Calculated properties

compound	space group	theory	result
rock-salt ZrN	Fm-3m, No. 225	PW91	cell volume V 97.24 Å³; number of formula units Z 4
Y4C2SSe	P-6m2	HSE12	cell volume V 156.8 Å³; number of formula units Z 1
Cu3TaTe2Se2	Cmm2, No. 35	r2SCAN+D4	cell volume V 385.8 Å³; number of atoms in the cell 16
Rb2ZnHgF6	Fm-3m, No. 225	r2SCAN	cell volume V 645.2 Å³; number of formula units Z 4
Na10SrSi12	I-43m, No. 217	r2SCAN	cell volume V 1068 Å³; number of atoms in the cell 46
TmBi2O4I	P4/mmm, No. 123	HSE06	cell volume V (8 atoms) 145.6 Å³
paratellurite (TeO2)	-	r2SCAN+rVV10	cell volume V (12 atoms) 174.8 Å³
InAl3AsSb3	R3m, No. 160	HSE06	cell volume V (hexagonal axes) 694.6 Å³; number of formula units Z 3
Tc(SeO3)2	Pa-3	r2SCAN	cell volume V (Z = 4) 532.1 Å³; volume per atom 14.78 Å³
AlHf2TaO8	P2	r2SCAN	cell volume V 133.2 Å³; number of atoms in the cell 12
SiH	P-3m1, No. 164	r2SCAN+D3(BJ)	cell volume V (Z = 2) 63.79 Å³
fluorite-type PtIn2	-	r2SCAN	cell volume V 263.5 Å³; number of formula units Z 4; volume per atom 21.96 Å³
Na2O	Fm-3m	r2SCAN	cell volume V (12 atoms) 164.8 Å³; volume per atom 13.74 Å³
ZnRh3	P-6m2, No. 187	AM05	cell volume V 53.59 Å³; number of atoms in the cell 4
MoRu2	P63/mmc	MACE-MPA-0 (machine-learned potential)	cell volume V 86.36 Å³; number of atoms in the cell 6; volume per atom 14.39 Å³
GeHBr3	P63, No. 173	MACE-MPA-0+D3(BJ) (machine-learned potential)	cell volume V 306.2 Å³; number of atoms in the cell 10